K2Ca4USi4O16 (P-1) by HSE06 hybrid DFT -> theoretical band-gap energy 4.01 eV
TlAgThCl6 (No. 163) by HSE06 hybrid DFT -> theoretical band-gap energy 4.79 eV
Li2GeVO5 (No. 129) by r2SCAN+U -> theoretical band-gap energy 2.07 eV
Ta3TeBr4Cl3 (No. 156) by HSE06 hybrid DFT -> theoretical band-gap energy 1.55 eV
NiCu2Pt (P4/mmm) by HISS -> theoretical band-gap energy 0.00 eV
ZrNbTe4 (No. 10) by HSE06 hybrid DFT -> theoretical band-gap energy 0.00 eV
Na3AgCl4 (I4/mmm) by r2SCAN meta-GGA -> theoretical band-gap energy 2.75 eV
La3Y3Bi3Te2Se (No. 8), external pressure of 2 GPa by r2SCAN meta-GGA -> theoretical band-gap energy 0.00 eV
Ag2HgSiSe3Te (No. 8), -0.75% isotropic strain within the (001) plane by HSE06 hybrid DFT -> theoretical band-gap energy 0.81 eV
CoTeCl (No. 12) by DD-RSH-CAM -> theoretical band-gap energy 1.77 eV
MgLa4Cu (No. 123) by r2SCAN meta-GGA -> theoretical band-gap energy 0.00 eV
UCd2O5 (C2/c) by HISS+SOC -> theoretical band-gap energy 4.56 eV
ordered LaP0.25As0.25Sb0.5 (No. 10), under uniaxial strain of +0.5% in the [001] direction by HSE06 hybrid DFT -> theoretical band-gap energy 0.00 eV
Y2NiSi2 (No. 12), (001) facet, 8.8 Å thick layer by HSE06 hybrid DFT -> theoretical band-gap energy 0.00 eV
Ba3Sr2Sb3 (No. 193) by HSE06 hybrid DFT -> theoretical band-gap energy 0.48 eV
hcp Sr (No. 194) by sX-LDA -> theoretical band-gap energy 0.00 eV; vs experimental value: Sr (phase not stated): band gap = 0 eV (metallic, no gap)